Formula & Space group & Case & Functional & Remark & Result \\
\hline
hafnon (HfSiO$_4$) & - & complex of a lanthanum dopant on a hafnium site and a phosphorus dopant on a silicon site & DFT (r2SCAN) & - & metastable (0/1-) thermodynamic transition level above the valence band edge 5.80 eV; metastable (1-/2-) thermodynamic transition level above the valence band edge 4.33 eV \\
quartz (SiO$_2$) & P3$_2$21 & complex of a sulfur dopant on an oxygen site and a tin dopant on a silicon site & hybrid DFT (HSE06) & S_O–Sn_Si(+3) may not be converged & metastable (3+/2+) thermodynamic transition level above the valence band edge 1.37 eV; metastable (3+/2+) thermodynamic transition level below the conduction band edge 6.41 eV \\
monoclinic ZrO2 & P21/c & Al on Zr's site next to Ca on Zr's site & DFT (r2SCAN) & the host may rearrange around Al_Zr–Ca_Zr(-1) & metastable (1-/2-) thermodynamic transition level above the valence band edge 1.15 eV \\
alpha-Al$_2$O$_3$ & R$\bar{3}$c & complex of an yttrium dopant on an aluminum site and a missing aluminum atom & PBE0 & Y_Al–v_Al can rearrange into a lower defect & metastable (1-/2-) thermodynamic transition level above the valence band edge 2.38 eV; metastable (2-/3-) thermodynamic transition level above the valence band edge 2.33 eV \\
HfZrO$_4$ & Pc & complex of an aluminum dopant on a zirconium site and a strontium dopant on a hafnium site, an ordered alloy & DFT (r2SCAN) & the host may rearrange around Al_Zr–Sr_Hf(-1) & metastable (1-/2-) thermodynamic transition level above the valence band edge 1.10 eV \\
A-type La$_2$O$_3$ & - & complex of an yttrium dopant on a lanthanum site and a missing oxygen atom & PBE0 & - & metastable (0/1-) thermodynamic transition level above the valence band edge 5.49 eV; metastable (1-/2-) thermodynamic transition level above the valence band edge 5.50 eV \\
GaAs & - & complex of a magnesium dopant on a gallium site and a missing gallium atom & DFT (r2SCAN) & Mg_Ga–v_Ga can rearrange into a lower defect & metastable (1-/2-) thermodynamic transition level above the valence band edge 0.30 eV \\
4H-SiC & - & complex of an arsenic dopant on a silicon site and hydrogen in an interstitial position & DFT (r2SCAN) & - & metastable (2+/1+) thermodynamic transition level above the valence band edge 1.48 eV; metastable (1+/0) thermodynamic transition level above the valence band edge 0.43 eV \\